Calculations on trigonal InB5N5P (#156) with rVV10 yield a unit cell volume of 130.1 Å³ and a number of atoms in the cell of 12.
With r²SCAN, we obtain for monoclinic Sr3GaSn3 (#12) a unit cell volume (Z = 4) of 885.6 Å³ and a volume per atom of 31.63 Å³.
With PET-OMat-S (machine-learned potential), we obtain for monoclinic Ti3PtSi4 (#6) a cell volume V (Z = 1) of 119.8 Å³.
Calculations on half-Heusler LiZnP with AM05 yield a cell volume V (Z = 4) of 182.4 Å³.
Calculations on PbSiC2 (R3m) with PET-OMAD-S (machine-learned potential) yield a volume of the conventional unit cell (hexagonal axes) of 168.0 Å³ and a number of formula units Z of 3.
With PET-OMat-S (machine-learned potential), we obtain for HfIrSn (F-43m) a conventional cell volume (12 atoms) of 257.9 Å³.
Calculations on tetragonal Y2CoPdC (#123) with SevenNet-0 (machine-learned potential) yield a unit cell volume of 89.22 Å³ and a number of formula units Z of 1.
Calculations on cubic LiMg2Zn (#225) with r²SCAN yield a unit cell volume (16 atoms) of 285.1 Å³.
Calculations on tetragonal BiCuOSe (#129) with r²SCAN yield a volume of the unit cell (Z = 2) of 138.6 Å³ and a volume per atom of 17.32 Å³.
With MACE-MPA-0 (machine-learned potential), we obtain for orthorhombic Mg2SSe (#59) a conventional cell volume of 154.1 Å³, a number of formula units Z of 2 and a volume per atom of 19.27 Å³.
Calculations on monoclinic CuRu2OI6 (#7) with r²SCAN+rVV10 yield a cell volume V of 1733 Å³ and a number of atoms in the cell of 60.
Calculations on tetragonal HfZrSi2O8 (#115) with MACE-MPA-0 (machine-learned potential) yield a conventional cell volume (12 atoms) of 139.6 Å³.